Within r²SCAN+rVV10, NiRhSe4 in P2/m, no. 10 is found to have a basal spacing of the crystal of 4.98 Å and a closest atomic contact between neighboring layers of 3.15 Å.